Simulation summary

## Ga4TiO8 (space group C2/m), gallium-on-titanium antisite
r2SCAN with HSE06 band edges results
unpaired electron number in the q = +1 state: 0.00
unpaired electron number in the q = 0 state: 1
unpaired electron number in the q = -1 state: 0.00

## GaAl3O6 (space group R-3), Si on Al's site, site 6c at 0 0 0.32
r2SCAN with HSE06 band edges results
unpaired electron number in the q = +1 state: 0.00
unpaired electron number in the q = 0 state: 1
unpaired electron number in the q = -1 state: 0.00

## CsAgO (space group I4/mmm), Sr on Ag's site
r2SCAN+rVV10 with HSE06 band edges results
unpaired electron number in the q = +1 state: 0.00
unpaired electron number in the q = 0 state: 1

## ScVO4 (space group Cmcm), scandium self-interstitial
r2SCAN with HSE06 band edges results
remark: further charges may be stable
unpaired electron number in the q = +3 state: 0.00
unpaired electron number in the q = +2 state: 1
unpaired electron number in the q = +1 state: 2
unpaired electron number in the q = 0 state: 3

## C6H5Cu2N5 (space group P21/c), sulfur dopant on a nitrogen site, Wyck. 4e, frac. coords [0.29, 0.06, 0.78]
r2SCAN+rVV10 with HSE06 band edges results
remark: further charges may be stable
unpaired electron number in the q = +1 state: 0.00
unpaired electron number in the q = 0 state: 1

## AgMg2InS4 (space group I-42m), Mg vacancy
r2SCAN with HSE06 band edges results
remark: further charges may be stable
unpaired electron number in the q = +2 state: 0.00
unpaired electron number in the q = 0 state: 2
unpaired electron number in the q = -1 state: 1
unpaired electron number in the q = -2 state: 0.00

## Ba2Si5N8 (space group Pmn21), nitrogen-on-silicon antisite, Wyckoff position 2a (0, 0.95, 0.69)
r2SCAN with HSE06 band edges results
remark: further charges may be stable
unpaired electron number in the q = +1 state: 0.00
unpaired electron number in the q = 0 state: 1
unpaired electron number in the q = -1 state: 0.00

## InSbS3 (space group Pnma), indium-on-antimony antisite
r2SCAN+rVV10 with HSE06 band edges results
unpaired electron number in the q = +2 state: 0.00
unpaired electron number in the q = 0 state: 0.00
unpaired electron number in the q = -1 state: 1
unpaired electron number in the q = -2 state: 0.00

## Na2MgSi5O12 (space group P2/c), lithium dopant on a magnesium site
r2SCAN with HSE06 band edges results
unpaired electron number in the q = +1 state: 2
unpaired electron number in the q = 0 state: 1
unpaired electron number in the q = -1 state: 0.00

## CsCuS4 (space group P212121), phosphorus dopant on a sulfur site, Wyckoff position 4a (0.15, 0.36, 0.85)
r2SCAN+rVV10 with HSE06 band edges results
unpaired electron number in the q = +1 state: 0.00
unpaired electron number in the q = 0 state: 1
unpaired electron number in the q = -1 state: 0.00

## C6H7BrO3 (space group P212121), bromine vacancy defect
r2SCAN+rVV10 with HSE06 band edges results
unpaired electron number in the q = +1 state: 0.00
unpaired electron number in the q = 0 state: 1
unpaired electron number in the q = -1 state: 0.00

## SnPO3F (space group P21/c), lithium dopant on a tin site
r2SCAN+rVV10 with HSE06 band edges results
remark: further charges may be stable
unpaired electron number in the q = 0 state: 1
unpaired electron number in the q = -1 state: 0.00